r2SCAN gives hexagonal HfZrBiP (P63mc) a unscreened plasma energy of free electrons of 2.47 eV, a least unscreened plasma energy over polarisations of 2.34 eV, a lowest plasmon of 18.27 eV, a sunlight absorbed by an opaque piece of 48 %, a daylight through a 10 nm film of 27 % and a width of hyperbolic range of 0.00 eV.

r2SCAN+rVV10 predicts that trigonal V2CSe2 (P-3m1) has a wavelength (dip in reflectance) of 400 nm and a reflectance (dip in reflectance) of 43 %.

HSE06 predicts that trigonal NaSrLaF6 (P3) has a formation energy of -3.9 eV per atom.

r2SCAN+rVV10 shifted to the HSE06 gap predicts that tetragonal LiAgIn2Se4 (I-4) has a refractive index at long wavelengths of 2.50, an electronic permittivity of 6.24, a refractive index at 589 nm of 2.81, a birefringence at long wavelengths of 0.012, a birefringence at 589 nm of 0.025 and an onset of direct absorption at 1 per μm of 1.85 eV.

HSE06+BSE predicts that theta-aluminium oxide (C2/m) (external pressure of 6 GPa) has a refractive index at 589 nm with excitons of 1.786. Experiment gives Al2O3 (rhombohedral, R-3c) at ambient pressure a refractive index of 1.75 (293 K).

r2SCAN gives the (110) surface of Pd4Ag3 (Immm) a work function of 4.9 eV.

r2SCAN predicts that tetragonal Ni3Rh4Si (I4/mmm) has a mean Bader basin volume (Ni) of 10.1 Å³, a mean Bader basin volume (Rh) of 14.8 Å³ and a mean Bader basin volume (Si) of 9.6 Å³.

r2SCAN shifted to the HSE06 gap gives KCu2Sc3Se6 (C2/m) a refractive index at 589 nm (at 38° from a) of 3.16, a refractive index at 589 nm (along b) of 3.34 and a refractive index at 589 nm (at 14° from c) of 3.30.

r2SCAN gives tetragonal Sc4Zr (I4/m) a resistivity times mean free path along worst axis of 21.2 ×10⁻¹⁶ Ω m² and a spin polarisation of current of 27 %.

HSE06+SOC predicts that electrons in CdZn3Te4 (P-43m) has a Seebeck coefficient at 600 K (doping 1e+18 per cm³) of -313 μV/K, a Seebeck coefficient at 600 K (doping 1e+19 per cm³) of -138 μV/K and a Seebeck coefficient at 600 K (doping 1e+20 per cm³) of -58 μV/K.

r2SCAN gives Ni3IrSb8 (P2/m) a unscreened plasma energy of free electrons of 3.66 eV, a least unscreened plasma energy over polarisations of 2.83 eV, a lowest plasmon of 17.42 eV, a sunlight absorbed by an opaque piece of 43 %, a daylight through a 10 nm film of 14 % and a width of hyperbolic range of 0.00 eV.

r2SCAN predicts that tetragonal YMn4Si2 (P42/mnm) has a volume of 16 Å³ per atom.

r2SCAN predicts that Ti2Mo2Ni (I4/mmm) has an interband ε2 (3 eV) of 22 and an interband ε2 (5 eV) of 14.

HSE06+SOC gives electrons in ZrSeS (P3m1) a highest power factor over relaxation time (300 K) of 25 ×10¹⁰ W/(m K² s), a highest power factor over relaxation time (600 K) of 69 ×10¹⁰ W/(m K² s) and a highest power factor over relaxation time (900 K) of 110 ×10¹⁰ W/(m K² s).

r2SCAN gives monoclinic La2N2S (C2/c) an elastic constant (C46) of -13.2 GPa.

r2SCAN shifted to the HSE06 gap gives monoclinic Na2Cu2PuS4 (C2/m) a calculated onset above band gap of 0.27 eV and an efficiency of an ideal solar cell 0.5 μm thick by direct absorption of 25.5 %.

r2SCAN+rVV10 predicts that orthorhombic Ba2ScBi2 (Ibam) has a quadrupole coupling size (Sc) of 14.5 MHz, a highest NQR line (Sc) of 3.08 MHz, a field gradient Vzz (Bi) of 18.9 ×10²¹ V/m², a field gradient's asymmetry (Bi) of 0.18, a quadrupole coupling size (Bi) of 192 MHz and a highest NQR line (Bi) of 32.0 MHz.

r2SCAN predicts that rhombohedral Ba7Ti2Ta4O21 (R-3m) has a bulk modulus of 129 GPa.

r2SCAN predicts that orthorhombic Hf5Ge2Si2 (Cmce) has a plasma frequency of 2.72 eV, a rms Fermi velocity of 3.00 ×10⁵ m/s, a resistivity times mean free path of 21.3 ×10⁻¹⁶ Ω m², a lowest plasma frequency of 2.50 eV, a highest plasma frequency of 2.93 eV and a resistivity times mean free path along best axis of 18.3 ×10⁻¹⁶ Ω m².

HSE06 predicts that trigonal Np2H2I3Cl (P3m1) has a calculated band gap of 2.6 eV.

r2SCAN gives Y6Mg23Sb (Fm-3m) a plasma frequency of 2.49 eV, a rms Fermi velocity of 3.00 ×10⁵ m/s and a resistivity times mean free path of 27.4 ×10⁻¹⁶ Ω m².

r2SCAN gives amorphous 47BaO·20.5Al2O3·32.5SiO2 (remark: a learned potential made the glass) a static dielectric constant of 9.656.

r2SCAN with HSE06 band edges gives Li on Ca's site in scheelite-type CaMoO4 (I41/a) a zero phonon line (electron capture at charge 0) of 3.94 eV, a relaxation energy (electron capture at charge 0) of 1.11 eV, a mean phonon energy (electron capture at charge 0) of 66 meV, a lower bound on the Huang Rhys factor (electron capture at charge 0) of 16.7, a classical barrier to nonradiative capture (electron capture at charge 0) of 1.81 eV and an emission peak if radiative (electron capture at charge 0) of 2.83 eV.

HSE06+SOC predicts that the interface of GeSn (6.25% Sn) with Si, (110) orientation, at the in-plane lattice constant of Si0.78125Ge0.21875 has an electron barrier from the first layer into the second of -0.122 eV, a hole barrier from the first layer into the second of 1.10 eV, a calculated first layer's gap of 0.0848 eV and a calculated second layer's gap of 1.06 eV.

HSE06 predicts that the (100) facet of triclinic Ca2Fe(PO4)2·4H2O (P-1) (O termination above H, from the bulk band edges) has a surface ionization energy of 5.6 eV.

r2SCAN predicts that monoclinic Zr3O3N2 (Cm) has an electrons per atom (filled shells, Zr 4d) of 1.9, a band centre from the valence band top (filled shells, Zr 4d) of -3.31 eV, an electrons per atom (filled shells, O 2p) of 4.9, a band centre from the valence band top (filled shells, O 2p) of -3.41 eV, an electrons per atom (filled shells, N 2p) of 4.2 and a band centre from the valence band top (filled shells, N 2p) of -1.72 eV.

r2SCAN predicts that trigonal sulphur (P3221) has an electronic permittivity by r2SCAN of 5.49.

r2SCAN gives tetragonal Sc2RuC2 (P4/mbm) a mean interband ε2 from 800 to 2500 nm of 22.

r2SCAN gives tetragonal MgRhZn2 (I4/mmm) a states at the Fermi level of 0.35 per eV per atom.

r2SCAN+U gives rhombohedral CaMn3(CO3)4 (R32) a magnetic moment of 0.0 μB per atom.

HSE06 gives monoclinic SrSn3S4 (Pm) a calculated least direct gap of 1.18 eV and a calculated band gap with spin-orbit coupling of 1.13 eV.

r2SCAN+SOC gives rhombohedral Na2HgCdBr6 (R3) a valence spin splitting of 21 meV, a conduction spin splitting of 0.00 meV and a conduction spin splitting coefficient α of 0.06 eV Å.